First-principles data

Within r2SCAN with HSE06 band edges, a Mg vacancy defect in MgAl2SiN4 (I-42m) (optimal growth conditions for forming the defect) (remark: further charges may be stable) is found to have a formation energy (EF = Eg/2) of 4.24 eV.

A substitutional Sb impurity at the Ge site in B20 RuGe (P2_13) (optimal growth conditions for forming the defect) was studied in r2SCAN with HSE06 band edges (remark: further charges may be stable), where its formation energy (EF = Eg/2) equals 0.90 eV.

Within r2SCAN with HSE06 band edges, antisite Cu on the Y sublattice in YCuTeS (P2_1/c) (optimal growth conditions for forming the defect) (remark: further charges may be stable) is found to have a formation energy (EF = Eg/2) of 1.34 eV.

Within r2SCAN with HSE06 band edges, a substitutional Sb impurity at the Sn site in Cd2SnGeP4 (I-4) (optimal growth conditions for forming the defect) is found to have a formation energy (EF = Eg/2) of 0.89 eV.

Within r2SCAN with HSE06 band edges, F on O's site in NaLi3SiO4 (I41/a) (site 16f at 0.05 0.42 0.7, in the growth that favours it most) is found to have a formation energy (EF = Eg/2) of 0.40 eV.

Within r2SCAN with HSE06 band edges, antisite Ta on the Mg sublattice in magnesium tantalate (P4_2/mnm) (optimal growth conditions for forming the defect) (remark: further charges may be stable) is found to have a formation energy (EF = Eg/2) of -4.19 eV.

A substitutional Dy impurity at the Cd site in Mg6CdZnO8 (P4/mmm) (optimal growth conditions for forming the defect) was studied in r2SCAN with HSE06 band edges (remark: further charges may be stable), where its formation energy (EF = Eg/2) equals 0.76 eV.

An interstitial H atom in ZrSnS3 (Pnma) (optimal growth conditions for forming the defect) was studied in r2SCAN+rVV10 with HSE06 band edges, where its formation energy (EF = Eg/2) equals 1.05 eV.

Within r2SCAN with HSE06 band edges, a S vacancy defect in sarabauite CaSb10O10S6 (8f site at (0.2, 0.48, 0.97), most favorable growth conditions for the defect) (remark: further charges may be stable; The perfect crystal gains by a distortion that a defect or a carrier set off in another calculation, so it is probably unstable at 0 K, and these numbers are for the undistorted form) is found to have a formation energy (EF = Eg/2) of 0.81 eV.

Within r2SCAN with HSE06 band edges, a Zn vacancy defect in Ba2ZnSi2O7 (C2/c) (optimal growth conditions for forming the defect) is found to have a formation energy (EF = Eg/2) of 2.21 eV.

A Mg vacancy defect in MgCdTeSe (R3m) (optimal growth conditions for forming the defect) was studied in r2SCAN+rVV10 with HSE06 band edges (remark: further charges may be stable), where its formation energy (EF = Eg/2) equals 0.80 eV.

A substitutional C impurity at the O site in silver permanganate (P2_1/c) (4e site (0.2, 0.65, 0.09), in equilibrium with the decomposition products of the host) was studied in r2SCAN with HSE06 band edges, where its formation energy (EF = Eg/2) equals 7.62 eV.

Cu on Zn's site in Ca3Cu2Zn2As4 (P-3m1) (in the growth that favours it most) was studied in r2SCAN with HSE06 band edges (remark: Its formation energy is below zero at every Fermi level, so either the crystal takes up this defect in bulk, or a competing phase that would limit it isn't listed), where its formation energy (EF = Eg/2) equals -0.59 eV.

Within r2SCAN with HSE06 band edges, Sn on As's site in chalcopyrite BeSnAs2 (I-42d) (in the growth that favours it most) is found to have a formation energy (EF = Eg/2) of 1.16 eV.

Within r2SCAN+rVV10 with HSE06 band edges, antisite Mg on the In sublattice in LiMg2InSe4 (Pmn2_1) (optimal growth conditions for forming the defect) (remark: further charges may be stable) is found to have a formation energy (EF = Eg/2) of 0.36 eV.

F on S's site in Zn3SeS2 (Cc) (site 4a at 0.39 0.25 0.63, in the growth that favours it most) was studied in r2SCAN with HSE06 band edges, where its formation energy (EF = Eg/2) equals 1.02 eV.

Within r2SCAN+rVV10 with HSE06 band edges, an In vacancy defect in InGeSe (R-3m) (optimal growth conditions for forming the defect) (remark: further charges may be stable) is found to have a formation energy (EF = Eg/2) of 2.03 eV.

An interstitial H atom in Cu2InAlSe4 (I-42m) (optimal growth conditions for forming the defect) was studied in r2SCAN with HSE06 band edges, where its formation energy (EF = Eg/2) equals 1.67 eV.

Within r2SCAN with HSE06 band edges, N on C's site in rhombohedral Al4C3 (R-3m) (site 6c at 0 0 0.22, in the growth that favours it most) (remark: further charges may be stable) is found to have a formation energy (EF = Eg/2) of -0.06 eV.

A substitutional Si impurity at the P site in yttrium pentaphosphide (P2_1/m) (Wyckoff 4f, x = 0.38, y = 0.59, z = 0.05, most favourable chemical potentials for this defect) was studied in r2SCAN with HSE06 band edges, where its formation energy (EF = Eg/2) equals 1.47 eV.

Within r2SCAN+rVV10 with HSE06 band edges, antisite Sn on the Ag sublattice in Ag2SnTeS2 (Imm2) (optimal growth conditions for forming the defect) (remark: further charges may be stable) is found to have a formation energy (EF = Eg/2) of 0.61 eV.

Within r2SCAN+rVV10 with HSE06 band edges, a substitutional Tb impurity at the Ba site in Ba2ZnSb2 (Ibam) (optimal growth conditions for forming the defect) is found to have a formation energy (EF = Eg/2) of 1.03 eV.

Antisite Zn on the P sublattice in Mg2ZnP2 (P3m1) (1a site at x = 0, y = 0, z = 0.61, growth conditions giving the lowest defect formation energy) was studied in r2SCAN with HSE06 band edges (remark: further charges may be stable), where its formation energy (EF = Eg/2) equals 2.25 eV.

Within r2SCAN with HSE06 band edges, a substitutional La impurity at the Sr site in SrTiSiO5 (C2/c) (optimal growth conditions for forming the defect) (remark: further charges may be stable) is found to have a formation energy (EF = Eg/2) of -1.81 eV.

A N vacancy defect in cubic antiperovskite Ca3BiN (optimal growth conditions for forming the defect) was studied in r2SCAN with HSE06 band edges (remark: further charges may be stable), where its formation energy (EF = Eg/2) equals -0.39 eV.

Within r2SCAN+rVV10 with HSE06 band edges, a substitutional O impurity at the I site in Tc3Se4I (P2_1/c) (optimal growth conditions for forming the defect) is found to have a formation energy (EF = Eg/2) of 1.95 eV.

Within r2SCAN with HSE06 band edges, a substitutional Sr impurity at the Ga site in zinc-blende gallium arsenide (F-43m) (optimal growth conditions for forming the defect) is found to have a formation energy (EF = Eg/2) of 2.76 eV.

Within r2SCAN with HSE06 band edges, an O vacancy defect in Ba3MoO6 (C2/m) (4i site at (0.3, 0, 0.2), under the growth conditions most favorable for the defect) (remark: further charges may be stable; The perfect crystal gains by a distortion that a defect or a carrier set off in another calculation, so it is probably unstable at 0 K, and these numbers are for the undistorted form) is found to have a formation energy (EF = Eg/2) of -2.01 eV.

Within r2SCAN with HSE06 band edges, a substitutional In impurity at the Cd site in MgCdSi2As4 (I-4) (optimal growth conditions for forming the defect) is found to have a formation energy (EF = Eg/2) of 0.37 eV.

A substitutional S impurity at the O site in tritin tetroxide (P4_2/mbc) (8h site at (0.1, 0.62, 0), under the most favorable growth conditions for the defect) was studied in r2SCAN with HSE06 band edges, where its formation energy (EF = Eg/2) equals 1.05 eV.

A substitutional Cl impurity at the S site in Mg3SeS2 (Immm) (optimal growth conditions for forming the defect) was studied in r2SCAN with HSE06 band edges (remark: further charges may be stable), where its formation energy (EF = Eg/2) equals -0.47 eV.

A substitutional O impurity at the As site in VRuAs (F-43m) (optimal growth conditions for forming the defect) was studied in r2SCAN with HSE06 band edges, where its formation energy (EF = Eg/2) equals 5.28 eV.